A Ba dopant on a K site (Ba(K)) in KLaTe₂ (R-3m) (defect formation energy minimized over growth conditions) was studied in r²SCAN+rVV10 with HSE06 band edges, where its formation energy at the VBM for charge state +1 equals -1.77 eV and its formation energy at the VBM for charge state 0 equals 0.38 eV. A Se-on-Ge antisite (Se(Ge)) in GeSe₃Tl₂ (P-1) (defect formation energy minimized over growth conditions) was studied in r²SCAN+rVV10 with HSE06 band edges, where its formation energy at the VBM for charge state +2 equals 0.53 eV, its formation energy at the VBM for charge state +1 equals 1.15 eV, its formation energy at the VBM for charge state 0 equals 1.18 eV, its formation energy at the VBM for charge state -1 equals 1.77 eV and its formation energy at the VBM for charge state -2 equals 2.64 eV. Sb on Te's site in TeO2 (Fdd2) (in the growth that favours it most) was studied in r²SCAN with HSE06 band edges, where its formation energy at the VBM for charge state +1 equals 0.41 eV, its formation energy at the VBM for charge state 0 equals 1.31 eV and its formation energy at the VBM for charge state -1 equals 2.77 eV. A N dopant on an O site (N(O)) in K₃O₃SV (P2₁/m) (at (0.69, 0.25, 0.52), Wyckoff 2e, for the growth condition that minimizes the defect's E_f) was studied in r²SCAN with HSE06 band edges (remark: further charges may be stable), where its formation energy at the VBM for charge state 0 equals 2.53 eV and its formation energy at the VBM for charge state -1 equals 4.33 eV. Within r²SCAN+rVV10 with HSE06 band edges, a vacant P site (Va(P)) in CuPt-ordered InAs₀.₅P₀.₅ (R3m) (defect formation energy minimized over growth conditions) is found to have a formation energy at the VBM for charge state +1 of 1.41 eV, a formation energy at the VBM for charge state 0 of 1.95 eV, a formation energy at the VBM for charge state -1 of 2.58 eV, a formation energy at the VBM for charge state -2 of 3.73 eV and a formation energy at the VBM for charge state -3 of 4.96 eV. A Cl dopant on an O site (Cl(O)) in Ga₄O₇Sn (Pmn2₁) (4b site (0.14, 0.18, 0.65), under growth conditions most favorable to the defect) was studied in r²SCAN with HSE06 band edges, where its formation energy at the VBM for charge state +1 equals -1.83 eV and its formation energy at the VBM for charge state -1 equals 4.11 eV. An I dopant on a Se site (I(Se)) in RhSbSe (P2₁3) (defect formation energy minimized over growth conditions) was studied in r²SCAN with HSE06 band edges (remark: further charges may be stable), where its formation energy at the VBM for charge state +1 equals 0.95 eV and its formation energy at the VBM for charge state 0 equals 2.09 eV. Within r²SCAN with HSE06 band edges, a vacant Sn site (Va(Sn)) in pyrochlore Lu₂O₇Sn₂ (defect formation energy minimized over growth conditions) is found to have a formation energy at the VBM for charge state +4 of 2.12 eV, a formation energy at the VBM for charge state +3 of 2.69 eV, a formation energy at the VBM for charge state +1 of 5.30 eV, a formation energy at the VBM for charge state 0 of 6.66 eV, a formation energy at the VBM for charge state -1 of 8.59 eV and a formation energy at the VBM for charge state -3 of 12.64 eV. A N dopant on a S site (N(S)) in S₂Ti (R-3m) (defect formation energy minimized over growth conditions) was studied in r²SCAN+rVV10 with HSE06 band edges, where its formation energy at the VBM for charge state 0 equals 1.89 eV and its formation energy at the VBM for charge state -1 equals 1.89 eV. Within r²SCAN with HSE06 band edges, a H interstitial defect (Hᵢ) in AlCu₂InSe₄ (I-4) (defect formation energy minimized over growth conditions) is found to have a formation energy at the VBM for charge state +1 of 0.98 eV and a formation energy at the VBM for charge state -1 of 2.94 eV. Interstitial Ag (Agᵢ) in AgMnO₄ (P2₁/c) (in equilibrium with the host's decomposition products) was studied in r²SCAN with HSE06 band edges, where its formation energy at the VBM for charge state +1 equals -0.46 eV and its formation energy at the VBM for charge state 0 equals 0.81 eV. Within r²SCAN+rVV10 with HSE06 band edges, Te on Hg's site in HgCd3Te4 (I-42m) (in the growth that favours it most) (remark: further charges may be stable) is found to have a formation energy at the VBM for charge state +2 of 0.96 eV, a formation energy at the VBM for charge state +1 of 1.06 eV, a formation energy at the VBM for charge state 0 of 1.44 eV, a formation energy at the VBM for charge state -1 of 2.61 eV and a formation energy at the VBM for charge state -2 of 3.70 eV.